- CaPdO2 (P4/mmm): r2SCAN cell volume V (4 atoms) 50.72 Å³, volume per atom 12.68 Å³